[r2SCAN meta-GGA] Pd7SnSb2As2 (I4/mmm): nearest-neighbour Pd–As distance = 2.45 Å, nearest-neighbour Pd–Sb distance = 2.67 Å, nearest-neighbour Pd–Sn distance = 2.76 Å
[r2SCAN meta-GGA] Ni4PtSn (P6/mmm): shortest Ni–Ni distance = 2.38 Å, nearest-neighbour Pt–Sn distance = 2.63 Å
[r2SCAN meta-GGA] Cs4O6Y2 (C2/m): shortest O–O distance = 1.50 Å, nearest-neighbour Y–O distance = 2.19 Å, nearest-neighbour Cs–O distance = 2.79 Å
[r2SCAN meta-GGA] MgPd12Ti6 (R-3): nearest-neighbour Ti–Pd distance = 2.60 Å, nearest-neighbour Mg–Pd distance = 2.81 Å
[r2SCAN+rVV10] CuTe2 (P-3m1): nearest-neighbour Cu–Te distance = 2.69 Å
[r2SCAN meta-GGA] BeF5K3 (I4/mcm): nearest-neighbour Be–F distance = 1.55 Å, nearest-neighbour K–F distance = 2.60 Å
[r2SCAN+rVV10] AuBr2Se6 (P-1): shortest Se–Se distance = 2.34 Å, nearest-neighbour Au–Se distance = 2.52 Å, nearest-neighbour Au–Br distance = 2.63 Å
[r2SCAN+rVV10] Ba2HCl3 (Ibam): nearest-neighbour Ba–H distance = 2.76 Å, nearest-neighbour Ba–Cl distance = 3.01 Å
[r2SCAN meta-GGA] Mg3Au4Ga2 (C2/m): nearest-neighbour Au–Ga distance = 2.59 Å, nearest-neighbour Mg–Au distance = 2.76 Å
[r2SCAN+U] Ca3Fe2O18Se6 (R-3c): nearest-neighbour Se–O distance = 1.67 Å, nearest-neighbour Fe–O distance = 2.01 Å, nearest-neighbour Ca–O distance = 2.43 Å
[r2SCAN meta-GGA] Rh2IrO6 (Pnnm): nearest-neighbour Ir–O distance = 1.93 Å, nearest-neighbour Rh–O distance = 1.98 Å
[r2SCAN meta-GGA] Ca2NpO6Y (R3): nearest-neighbour Np–O distance = 2.14 Å, nearest-neighbour Y–O distance = 2.23 Å, nearest-neighbour Ca–O distance = 2.32 Å
[r2SCAN meta-GGA] GaNi7Sb2 (I4/mmm): nearest-neighbour Ni–Ga distance = 2.48 Å, shortest Ni–Ni distance = 2.48 Å, nearest-neighbour Ni–Sb distance = 2.54 Å
[r2SCAN meta-GGA] alpha-MoNa2O4: nearest-neighbour Mo–O distance = 1.77 Å, nearest-neighbour Na–O distance = 2.38 Å
[r2SCAN meta-GGA] AuSr3Zn (Pmmn): nearest-neighbour Au–Zn distance = 2.61 Å, nearest-neighbour Sr–Au distance = 3.21 Å
[r2SCAN+U] quadruple perovskite Cu3Mn4O12Th: nearest-neighbour Mn–O distance = 1.95 Å, nearest-neighbour Cu–O distance = 1.97 Å, nearest-neighbour Th–O distance = 2.55 Å